First-principles data

Bi6HfO16P2 in C2, no. 5 by HSE06 hybrid DFT → calculated electronic band gap 4.1 eV
AlCr8Nb3 in R3m, no. 160 by r2SCAN meta-GGA → atomic volume 13 Å^3/atom
GaZn2 in P-3m1, no. 164 by r2SCAN meta-GGA → formation energy 0.1 eV/atom
N2H9InP2O8 in Fdd2, no. 43 by r2SCAN meta-GGA → powder SHG coefficient 0.53 pm/V, maximum second-order NLO coefficient d for co-polarized fundamental and SH waves 1.03 pm/V, Miller δ 0.121 pm/V
ZnNdCsTe3 in Cmcm, no. 63 by r²SCAN+rVV10 → 1D u_rms(Cs) at 0 K 0.051 angstrom, 1D u_rms(Nd) at 0 K 0.040 angstrom, 1D u_rms(Zn) at 0 K 0.053 angstrom, 1D u_rms(Te) at 0 K 0.042 angstrom
BiSiTe3 in P-31m by r²SCAN+SOC (remark: The undoped crystal's own electrons and holes change the coefficient by 10 μV/K or more up to 10¹⁹ per cm³ at 600 K and up to 10¹⁹ at 900 K, and the second set's often at heavier doping and lower temperature too. Those values, of which some even have their sign reversed, hang on the gap, and on giving electrons and holes the same relaxation time. r2SCAN usually makes a gap too narrow. HSE06 gives these bands a gap of 0.34 eV) → undoped Seebeck coefficient at 300 K -232 uV/K, undoped Seebeck coefficient at 600 K -124 uV/K, undoped Seebeck coefficient at 900 K -62 uV/K
Ca7Cd2Se3S6 in P-3m1 by r²SCAN+rVV10 → mass per unit volume 3.73 g/cm^3, E_hull (compound itself excluded from the hull) 20 meV per atom, energy of cohesion 4.54 eV/atom
chalcopyrite AlCuTe2 by the RPA on formation and cohesion (on r²SCAN's orbitals) → formation energy in the random phase approximation -0.52 eV/atom, RPA atomization energy per atom 3.25 eV/atom
GaNi7Ge2 in I4/mmm, no. 139 by r2SCAN meta-GGA → volume-normalized absorption cross section of a small nanosphere in water (400–700 nm) 21 μm²/μm³, volume-normalized absorption cross section of a small nanosphere in water (700–1350 nm) 4.0 μm²/μm³
SnMgLa2C in P4/mmm, no. 123 by r2SCAN meta-GGA → unscreened intraband plasma energy 1.70 eV, lowest volume plasmon energy E_p 12.38 eV, solar absorptance of an opaque sample 54 %, daylight transmittance of a 10 nm film 30 %, energy width ΔE of the hyperbolic window 0.00 eV, interband ε_2 averaged over 800–2500 nm 19
BeGdRbTe3 in Cmcm, no. 63 by r²SCAN+rVV10 → hole effective mass along the a axis 0.20 m0, m*_h,b 2.4 m0, hole mass parallel to the c-axis 3.0 m0
Tb2CaTe4 in P2/m, no. 10 by r²SCAN+rVV10 → m_e* (DOS) 0.55 m0, effective density of states in the conduction band at 300 K 1e+19 per cm³, energy offset of the second conduction band from the first 0.11 eV, valence-band hole effective mass 0.52 m0, hole DOS mass m_dh 0.80 m0, effective density of states in the valence band at 300 K 1.8e+19 per cm³
AgSb5O13 in Cmcm, no. 63 by r2SCAN meta-GGA → splitting of the top two valence bands 0.00 eV
Ga3Ni2MnTi3 in P-62m, no. 189 by r²SCAN+SOC → magnetocrystalline anisotropy energy -0.020 meV per magnetic atom, net spin magnetization 0.06 T
Ga4Sb3As in P-43m, holes by HSE06+SOC → highest power factor normalised by the relaxation time at 300 K 4.3 ×10¹⁰ W/(m K² s), highest power factor normalised by the relaxation time at 600 K 14 ×10¹⁰ W/(m K² s), highest power factor normalised by the relaxation time at 900 K 31 ×10¹⁰ W/(m K² s)
Ag5Ni2La4 in P2/m, no. 10 by r2SCAN meta-GGA → 4d orbital population per Ag atom (occupied states) 9.8, centroid of the occupied Ag 4d PDOS (E_F = 0) -5.19 eV
a-As43S57 by r²SCAN+rVV10 (remark: a learned potential made the glass) → mass density ρ_m 3.121 g/cm^3, Young's modulus 14.521 GPa, mean number of nearest neighbours 2.427, average bond length 2.294 angstrom, formation energy -0.064 eV/atom
NiMgF6 in R-3, no. 148, electrons as charge carriers by HSE06+SOC (remark: The electrons are so heavy that they may hop rather than move in bands, which the calculation assumes) → S (300 K, doping 1e+18 cm⁻³) -805 uV/K, S (300 K, doping 1e+19 cm⁻³) -606 uV/K, S (300 K, doping 1e+20 cm⁻³) -408 uV/K, S (300 K, doping 1e+21 cm⁻³) -214 uV/K
amorphous Ge40Se55Te5 by r2SCAN meta-GGA (remark: a learned potential made the glass) → DC dielectric constant 13.8
a-Si37B35H28 (at.%, 2.081 g/cc) by r²SCAN with HSE06's shift (remark: a learned potential made the glass; this method failed a lab check: refractive index) → n (λ = 633 nm) 3.432
MnZr3Sc3Te2 in P-62m, no. 189 by r2SCAN meta-GGA → interband part of Im ε(ω) at a photon energy of 3 eV 12, interband part of Im ε(ω) at a photon energy of 5 eV 9.0
Al2BaSb2O7 in R32, no. 155 by r2SCAN meta-GGA → K/μ 2.48, longitudinal sound velocity v_L 4.62 km/s, transverse elastic wave velocity v_t 2.37 km/s, average sound speed v_avg 2.65 km/s, Debye temperature 306 K, κ_min 0.78 W/(m·K)
Ga2Ca2O5 in Ima2, no. 46, Ca 2p3/2 core level by HSE06 hybrid DFT → binding energy below the valence band edge 343.26 eV
chalcopyrite ZnSiN2 by DFT (PBEsol) → C13 169.2 GPa, C33 304.0 GPa, C44 171.4 GPa, Hill-averaged Poisson ratio 0.262, polycrystalline longitudinal sound velocity 8.689 km/s, transverse acoustic velocity v_T in polycrystalline form 4.934 km/s
WRb2SCl5 in I4mm, no. 107 by r²SCAN+U+rVV10 → abs(m_spin) on W (SOC) 0.64 μ_B
C4H5BrClN3 in P-1, no. 2 by r²SCAN+D3(BJ) (remark: doubtful) → directionally averaged hole effective mass (harmonic mean) 1.629 m0
Bi6Se4S2Te3 in Cm, no. 8 by HSE06+D3 → calculated electronic band gap 1.5 eV
YSrRbCl6 in P-31c, no. 163 by r²SCAN+rVV10 → 4p orbital population per Rb atom (occupied states) 6.0, occupied Rb 4p band center relative to the valence band maximum -7.95 eV, 4d orbital population per Y atom (occupied states) 1.6, 3p orbital population per Cl atom (occupied states) 5.6, occupied Cl 3p band center relative to the valence band maximum -0.84 eV
MoYN3 in P21/m, no. 11 by r2SCAN meta-GGA → electron effective mass m* 0.99 m0
V6CrFe in C2/m by r2SCAN meta-GGA → 3d-projected local density of states at the Fermi level per eV per vanadium atom 0.72, 3d-projected local density of states at the Fermi level per eV per chromium atom 0.56, 3d-projected local density of states at the Fermi level per eV per iron atom 0.41
NiMo2Ti2 in I4/mmm, no. 139 by r2SCAN meta-GGA → real part of the dielectric function at 633 nm 0.38, optical dielectric constant (imaginary part, 633 nm) 35
MgNa2GeS4 in I-4, no. 82 by r2SCAN meta-GGA → average partial charge on sodium by Bader partitioning 0.87 e, average partial charge on magnesium by Bader partitioning 1.67 e, average partial charge on germanium by Bader partitioning 1.47 e, average partial charge on sulfur by Bader partitioning -1.22 e